Calculated properties

PET-MAD-S 1.6 (machine-learned potential) gives Cd2Mg2Te3Se (C2) a unit cell volume of 521.0 Å³ and a number of formula units Z of 2.
CHGNet 0.3.0 (machine-learned potential) gives NbAs (I41md) a cell volume V of 142.9 Å³ and a number of atoms in the cell of 8.
DFT-r2SCAN predicts that TaAlSrBaO6 (F-43m) has a unit cell volume (Z = 4) of 490.0 Å³.
GFN1-xTB (tight binding) predicts that Ge2Si3 (R-3m) has a unit cell volume (hexagonal axes) of 683.1 Å³ and a number of formula units Z of 6.
DFT-r2SCAN predicts that In4Ga2ScAlO12 (P1) has a cell volume V (Z = 1) of 242.4 Å³.
DFT-PBEsol predicts that Zn2Au3 (I4/mmm) has a unit cell volume of 156.5 Å³ and a number of atoms in the cell of 10.
DFT-r2SCAN gives AlCdSbTe (R3m) a cell volume (hexagonal axes, 12 atoms) of 384.2 Å³.
DFT-r2SCAN predicts that CuMgAs (Pnma) has a unit cell volume (Z = 4) of 194.5 Å³.
r2SCAN+rVV10 predicts that C5H10Cl2O2 (Cc) has a volume of the conventional unit cell (76 atoms) of 723.5 Å³.
DFT-PBEsol gives Mn5Te4 (I4/m) a unit cell volume of 330.6 Å³ and a number of formula units Z of 2.
SevenNet-l3i5 (machine-learned potential) predicts that Al2Cr3MoC2 (P3m1) has a unit-cell volume (Z = 1) of 94.00 Å³.
DFT-PBE gives Nb2LiNaSe6 (R32) a cell volume (hexagonal axes) of 711.4 Å³, a number of formula units Z of 3 and a volume per atom of 23.71 Å³.
DFT-r2SCAN gives In2BiS4 (Imma) a unit cell volume of 728.0 Å³ and a number of atoms in the cell of 28.
DFT-r2SCAN gives Ag2Mg2Ba (I4/mmm) a unit-cell volume (10 atoms) of 274.5 Å³.
PW91 gives NbP (Fm-3m) a unit cell volume of 131.7 Å³, a number of formula units Z of 4 and a volume per atom of 16.47 Å³.
DFT-HSE06 predicts that GaZn2CuS4 (I-4) has a volume of the conventional unit cell (16 atoms) of 311.0 Å³ and a volume per atom of 19.44 Å³.
DFT-r2SCAN gives Ga3Mo2 (P4/mbm) a conventional cell volume (10 atoms) of 151.1 Å³ and a volume per atom of 15.11 Å³.
r2SCAN+rVV10 gives Be4ZnMg3Te8 (P1) a conventional cell volume of 430.1 Å³ and a number of formula units Z of 1.
MS0 predicts that NbTiF6 (Fm-3m) (remark: doubtful) has a conventional cell volume (32 atoms) of 524.9 Å³.
DFT-r2SCAN gives MoCoNi2 (I-4m2) a cell volume of 92.96 Å³ and a number of formula units Z of 2.
DFT-r2SCAN gives chalcopyrite GaAgTe2 a unit cell volume of 491.2 Å³ and a number of atoms in the cell of 16.
DFT (LDA) predicts that Y2CuZn4Ga3 (P-4m2) has a unit-cell volume (Z = 1) of 166.1 Å³.
r2SCAN+D3(BJ) predicts that TlCsBrF2 (Imm2) has a volume of the unit cell (Z = 4) of 541.6 Å³.
EDIP (force field) gives 57R-SiC a cell volume (hexagonal axes, 114 atoms) of 1183 Å³.